DFT results

r2SCAN+U gives Cr₄O(PO₄)₂ (P2₁/c) an E_hull of 138 meV/atom and a mass density of 3.96 g/cm³.

r²SCAN predicts that Li₉NS₃ (Pm-3m) has a single-crystal elastic constant C11 of 98.0 GPa, a single-crystal elastic constant C12 of 26.1 GPa and a single-crystal elastic constant C44 of 48.3 GPa.

r2SCAN+rVV10 gives Eu₄P₂I₃ (P-3m1) an E_F-referenced center of mass of the occupied I 5p partial DOS of -3.44 eV.

r²SCAN gives Pd₃SbAs (C2/m) (remark: metallic, and in good metals electrons carry most of the heat) a B/G of 3.90, a longitudinal speed of sound of 3.96 km/s, a shear-wave speed c_s of 1.73 km/s, a Debye-averaged speed of sound of 1.95 km/s, a Θ_D of 222 K and a theoretical minimum κ_L of 0.60 W/m·K.

r2SCAN+rVV10 predicts that a Co₂MnSi(211)/SrCaSi(001) junction has a shortest nearest-neighbor distance across the interface of 2.31 angstrom and an interface dipole of 1.91 eV.

r²SCAN gives Sc₂FeSi₂ (C2/m) a G-modulus of 79.1 GPa, an elastic modulus of 191 GPa, a Poisson's ratio of 0.21, a mass density of 4.07 g/cm³, a bulk modulus −V(∂P/∂V) of 110 GPa and a universal anisotropy index (5G_V/G_R + K_V/K_R − 6) of 0.07.

r2SCAN+rVV10 with HSE06 band edges gives N_Se in Sn₂TeSe₆ (C2/m) (Wyckoff 4i, x = 0.17, y = 0, z = 0.09, growth conditions giving the defect its lowest formation energy) a formation energy (charge -1, Fermi level at VBM) of 3.61 eV.

r2SCAN+rVV10 shifted to the HSE06 gap gives Pb₂MgO₂Cl₂ (C2/m) an optical absorption edge at 1 μm⁻¹ (direct transitions only) of 3.77 eV, a calculated energy difference ΔE (absorption onset minus band gap) of 0.12 eV, an optical absorption edge at 10 μm⁻¹ (direct transitions only) of 4.77 eV, a linear absorption coefficient (direct transitions, 589 nm) of 0.00 per μm and an ideal solar conversion efficiency of a 0.5 micron thick PV cell without phonon-assisted absorption of 0.3 %.

r2SCAN + spin-orbit coupling gives positive charge carriers (holes) in AlOCl (Pmmn) a Seebeck coefficient α for a doping density of 1e+18/cm³ at 900 K of 824 uV/K, a Seebeck coefficient α for a doping density of 1e+19/cm³ at 900 K of 626 uV/K, a Seebeck coefficient α for a doping density of 1e+20/cm³ at 900 K of 429 uV/K and a Seebeck coefficient α for a doping density of 1e+21/cm³ at 900 K of 239 uV/K.

HSE gives Co_Al in K₂H₂AlOF₅ (Cmcm) (substitution level 1/4) a substitution energy E_sub of 5.7 eV.

r2SCAN with HSE06 band edges predicts that V_Ga in Sr₃Ga₃SbSi₂O₁₄ (P321) has a number of unpaired electrons in the +3 charge state of 0.00, a number of unpaired electrons in the +2 charge state of 1, a number of unpaired electrons in the +1 charge state of 2, a number of unpaired electrons in the -2 charge state of 1 and a number of unpaired electrons in the -3 charge state of 0.00.

r2SCAN+rVV10 predicts that EuSnP (P4/nmm) has a Re ε_r at 633 nm wavelength of 3.4 and an imaginary part of the dielectric function at 633 nm of 7.8.

Experimentally, H2O (ice, P63/mmc) has an optical gap of 7.4 eV (ultraviolet absorption edge). r2SCAN + spin-orbit coupling predicts that H₂O (C222₁) has a r2SCAN gap with SOC of 5.70 eV.

r2SCAN+rVV10 shifted to the HSE06 gap predicts that LaSb₃Se₆ (P2₁/m) has a n_∞ of 3.41, an ε_∞ of 11.6, a real part of the complex refractive index at 589 nm of 4.19, a static electronic birefringence of 0.240, a Δn(589 nm) of 0.554 and an optical absorption edge at 1 μm⁻¹ (direct transitions only) of 1.53 eV.

r2SCAN+rVV10 with HSE06 band edges gives Li_Cd in ordered CdSe₀.₅S₀.₅ (P-4m2) a trap level E_t − E_v (−1/0) of 0.09 eV and a trap depth E_c − E_t (−1/0) of 1.67 eV.

r2SCAN+rVV10 predicts that Ga₂Te₂S (Cc) has a formation energy per atom of -0.5 eV per atom.

r2SCAN+rVV10 gives CaHgUBr₆ (P-31c) a magnetic moment at the U site of 1.97 μB.

r2SCAN+rVV10 predicts that Ag₂ScAlSe₄ (Pmn2₁) has a B/G of 4.88, a longitudinal speed of sound of 3.50 km/s, a shear-wave speed c_s of 1.41 km/s, a Debye-averaged speed of sound of 1.59 km/s, a Θ_D of 161 K and a theoretical minimum κ_L of 0.40 W/m·K.

r2SCAN+rVV10 gives CmBr₂ (P6₃/mmc) an electron DOS effective mass of 2.6 m0, an effective density of states for electrons at T = 300 K of 1e+20 cm⁻³, a splitting between the lowest CB and the next like-spin CB of 0.43 eV, a valence-band hole effective mass of 0.67 m0, a hole density-of-states effective mass of 1.9 m0 and a 300 K effective density of valence-band states N_V of 6.4e+19 cm⁻³.

r²SCAN gives BaCo₂Ga₂ (Fddd) (remark: The state that began with all its spins parallel has lost its moments, and lies 53 meV per spin above this order in r2SCAN, which is far less than parallel spins do in the model. So its spins don't follow the model, and none of these values can be relied on) an antiferromagnetic transition temperature of 223 K, a mean-field ordering temperature of 442 K, a paramagnetic Curie–Weiss temperature of -742 K, a magnon bandwidth of 311 meV and a largest spin-wave velocity of 120 km/s.

r²SCAN gives Eu₂FeH₆ (Fm-3m) (remark: may be too low, without LO-TO splitting) an upper limit of the phonon spectrum of 1647 cm^-1.

r2SCAN+rVV10 gives a PbS(110)/CuGaTe₂(110) junction an interface separation energy of 0.857 J/m^2, a shortest nearest-neighbor distance across the interface of 2.28 angstrom and an interface dipole of -0.710 eV.

r²SCAN gives Sr₂AuGa (P2₁/m) a plasma energy of 2.84 eV, an rms band velocity at the Fermi level of 3.93 ×10⁵ m/s, a resistivity–mean free path product (ρλ) of 27.7 ×10⁻¹⁶ Ω m², a lowest plasma frequency ω_p of 1.50 eV, a max. plasma freq. of 4.38 eV and a product of resistivity and electron mean free path along the most favourable axis of 12.9 ×10⁻¹⁶ Ω m².

r²SCAN predicts that ZrTiSb (Pnma) has a per-atom electron population of the occupied Zr(4d) states of 3.3, an E_F-referenced center of mass of the occupied Zr 4d partial DOS of -2.01 eV, a per-atom electron population of the occupied Ti(3d) states of 3.0, an E_F-referenced center of mass of the occupied Ti 3d partial DOS of -1.42 eV, a per-atom electron population of the occupied Sb(5s) states of 1.5 and an E_F-referenced center of mass of the occupied Sb 5s partial DOS of -10.48 eV.